{"formula": "Pnma Mg2SiO4(101) on F-43m ZnSe(100)", "xc": "r2SCAN+rVV10", "work of interfacial separation [J m-2]": 1.28, "minimum interfacial distance [Å]": 1.88, "interface dipole potential [eV]": -1.43}
{"formula": "film of KDyS₂(0001) on BaMg₂Bi₂(0001)", "xc": "r2SCAN+rVV10", "work of interfacial separation [J m-2]": 0.224, "minimum interfacial distance [Å]": 3.42, "interface dipole potential [eV]": -1.12}
{"formula": "film of ZnSiN₂(100) on MgV₂O₆(001)", "xc": "r2SCAN+rVV10", "work of interfacial separation [J m-2]": 1.28, "minimum interfacial distance [Å]": 1.66, "interface dipole potential [eV]": 0.17}
{"formula": "film of ferroelectric orthorhombic HfO₂(110) on GaAs(110)", "xc": "r2SCAN+rVV10", "work of interfacial separation [J m-2]": 0.907, "minimum interfacial distance [Å]": 1.79, "interface dipole potential [eV]": -1.02}
{"formula": "Ba(110) on C(0001) (graphite structure)", "xc": "r2SCAN+rVV10", "remark": "this method failed its lab check", "work of separation (WoS) [J m-2]": 0.96, "work of adhesion (lesser of the work of separation and twice the metal surface energy) [J m-2]": 0.80, "contact angle θ [degrees]": 0}
{"formula": "P-4m2 AlInAs2(001) [zincblende (100)] on R3m GeTe(11-20)", "xc": "r2SCAN+rVV10", "work of interfacial separation [J m-2]": 0.92, "minimum interfacial distance [Å]": 2.42, "interface dipole potential [eV]": -0.68}
{"formula": "Pnma SrCaSi(001) on C2/c Nb2O5(100)", "xc": "r2SCAN+rVV10", "work of interfacial separation [J m-2]": 1.56, "minimum interfacial distance [Å]": 2.29, "interface dipole potential [eV]": -2.45}
{"formula": "film of hexagonal NbN(10-10) on V(100)", "xc": "r2SCAN+rVV10", "work of interfacial separation [J m-2]": 5.25, "minimum interfacial distance [Å]": 1.86, "contact potential difference Φ(NbN) − Φ(V) [eV]": 1.59}
{"formula": "film of Cu₂HgGeS₄(110) on La₂Zr₂O₇(110)", "xc": "r2SCAN+rVV10", "work of interfacial separation [J m-2]": 0.496, "minimum interfacial distance [Å]": 1.87, "interface dipole potential [eV]": 1.69}
{"formula": "Ru(0001)/Ta₂C(0001) stack", "xc": "r2SCAN+rVV10", "work of separation (WoS) [J m-2]": 6.19, "work of adhesion (lesser of the work of separation and twice the metal surface energy) [J m-2]": 6.19, "contact angle θ [degrees]": 24.7, "interface distance d_int [Å]": 2.26}
{"formula": "film of Li(110) on Nb₅Te₄(110), fit 4", "xc": "r2SCAN+rVV10", "work of interfacial separation [J m-2]": 1.11, "minimum interfacial distance [Å]": 2.74, "contact potential difference Φ(Li) − Φ(Nb₅Te₄) [eV]": -0.710}
{"formula": "film of YF₃(010) on ZrSe₃(001)", "xc": "r2SCAN+rVV10", "work of interfacial separation [J m-2]": 0.23, "minimum interfacial distance [Å]": 3.04, "interface dipole potential [eV]": -0.01}
{"formula": "film of WSi₂(001) on LaCuO₂(01-12)", "xc": "r2SCAN+rVV10", "remark": "this method failed a lab check: work of separation", "work of interfacial separation [J m-2]": 2.06}
{"formula": "Sb(0001)/MoB(112) stack", "xc": "r2SCAN+rVV10", "work of separation (WoS) [J m-2]": 1.31, "work of adhesion (lesser of the work of separation and twice the metal surface energy) [J m-2]": 0.60, "contact angle θ [degrees]": 0, "interface distance d_int [Å]": 2.14}
{"formula": "film of FeB(210) on Co₂FeAl(100)", "xc": "r2SCAN+rVV10", "work of interfacial separation [J m-2]": 4.86, "minimum interfacial distance [Å]": 1.89, "contact potential difference Φ(FeB) − Φ(Co₂FeAl) [eV]": 0.90}
{"formula": "film of Al(100) on ScF₃(100)", "xc": "r2SCAN+rVV10", "remark": "this method failed a lab check: work of separation", "work of interfacial separation [J m-2]": 0.616}
{"formula": "film of Nb(110) on HoMg(110)", "xc": "r2SCAN+rVV10", "work of interfacial separation [J m-2]": 2.91, "minimum interfacial distance [Å]": 3.02, "contact potential difference Φ(Nb) − Φ(HoMg) [eV]": 0.977}
{"formula": "film of tetragonal GeO₂(100) on BaZrO₃(100), fit 2", "xc": "r2SCAN+rVV10", "work of interfacial separation [J m-2]": 0.636, "minimum interfacial distance [Å]": 2.41, "interface dipole potential [eV]": 0.0464}
{"formula": "film of In(001) on KBr(100)", "xc": "r2SCAN+rVV10", "remark": "this method failed a lab check: work of separation", "work of interfacial separation [J m-2]": 0.253}
{"formula": "film of Nb₃Sn(100) on CsCl(110)", "xc": "r2SCAN+rVV10", "remark": "this method failed a lab check: work of separation", "work of interfacial separation [J m-2]": 0.625}
{"formula": "film of MnPt(101) on Ru(10-11), fit 2", "xc": "r2SCAN+rVV10", "work of interfacial separation [J m-2]": 4.41, "minimum interfacial distance [Å]": 2.50, "contact potential difference Φ(MnPt) − Φ(Ru) [eV]": -0.0523}
{"formula": "film of TiN(100) on Ti₃Al(0001), fit 2", "xc": "r2SCAN+rVV10", "work of interfacial separation [J m-2]": 2.72, "minimum interfacial distance [Å]": 2.09, "contact potential difference Φ(TiN) − Φ(Ti₃Al) [eV]": -1.53}
{"formula": "film of BaF₂(111) on YOF(01-12), fit 2", "xc": "r2SCAN+rVV10", "work of interfacial separation [J m-2]": 0.665, "minimum interfacial distance [Å]": 2.18, "interface dipole potential [eV]": -0.666}
{"formula": "P4/mmm NbIr(101) on R-3m RbSmS2(10-14)", "xc": "r2SCAN+rVV10", "remark": "this method failed a lab check: work of separation", "work of interfacial separation [J m-2]": 1.30}